DFT results

| crystal | symmetry | method | result |
|---|---|---|---|
| Cd2Hg2S3Te | Cm | r2SCAN meta-GGA | unit cell volume 448.5 Å³; number of formula units Z 2 |
| BiSrO2Br | Cmcm | HSE06 hybrid DFT | unit cell volume 428.2 Å³; number of atoms in the cell 20; volume per atom 21.41 Å³ |
| Al4Cu6NiCo | C2/m | PET-OMat-S (machine-learned potential) | unit cell volume (24 atoms) 306.9 Å³ |
| ZrK2Ge2O7 | C2/c | r2SCAN meta-GGA | unit cell volume 695.0 Å³; number of atoms in the cell 48 |
| AgRh2 | P-3m1 | PET-OMat-S (machine-learned potential) | unit cell volume 45.60 Å³; number of atoms in the cell 3 |
| CdSnO3 | C2/m | PBE+D3 | unit cell volume 276.8 Å³; number of formula units Z 4; volume per atom 13.84 Å³ |
| Mn3Ta2O8 | I41/a | PBE0 | unit cell volume (Z = 8) 1247 Å³ |
| CuCdAsO5H | Pnma | r2SCAN+U | unit cell volume 394.9 Å³; number of formula units Z 4 |